Simulation summary

MgAu2CoC (space group P4/mmm, tetragonal), using the MgRh2CoC cell parameters
functional: r²SCAN
net magnetic moment: 0.28 μB per atom

Rb3Cu2NiBr8 (space group P2_1/m, monoclinic)
functional: r2SCAN+U+rVV10
net magnetic moment: 0.07 μB per atom

VNi7 (space group Fm-3m)
functional: r²SCAN
net magnetic moment: 0.30 μB per atom

Co4Rh5Pt (space group Amm2, orthorhombic)
functional: GGA-PBEsol
net magnetic moment: 1.02 μB per atom